DFT results

Within EAM (force field), Ti₆MoWCo₄ (space group I4/mmm) is found to have a unit cell volume (24 atoms) of 363.3 Å³. Within r2SCAN+D3(BJ), wurtzite AlAs (space group P6₃mc) is found to have a unit cell volume of 90.59 Å³ and a number of formula units Z of 2. SrZnIn₂Sn (space group I4mm) was studied in SevenNet-0 (machine-learned potential), where its unit cell volume (Z = 2) equals 275.5 Å³. BaAl3Si (space group I4mm) was studied in r2SCAN+rVV10, where its unit cell volume (10 atoms) equals 222.8 Å³ and its volume per atom equals 22.28 Å³. Tl₃NbO₄ (space group Ama2) was studied in r2SCAN, where its unit cell volume (32 atoms) equals 661.4 Å³. Within PBEsol, BaAg₂As₂ (space group I4/mmm) is found to have a unit cell volume of 225.4 Å³ and a number of formula units Z of 2. HfNb₂Si₂C₅ (space group R3m) was studied in r2SCAN, where its unit cell volume (hexagonal axes, Z = 3) equals 390.3 Å³. Within r2SCAN, NbNi2B2 (space group I4/mmm) is found to have a unit cell volume of 96.50 Å³ and a number of atoms in the cell of 10. Within PBEsol, ZnCdIn4O8 (space group F-43m) is found to have a unit cell volume of 741.2 Å³ and a number of formula units Z of 4. Within PBE, Ti₂SiTe₆ (space group C2/m) is found to have a unit cell volume of 507.9 Å³ and a number of formula units Z of 2. VAs (space group P6₃/mmc) was studied in optB88-vdW, where its unit cell volume (Z = 2) equals 62.58 Å³. Li5Ni2CuN3 (space group Amm2) was studied in r2SCAN, where its unit cell volume equals 250.4 Å³ and its number of atoms in the cell equals 22.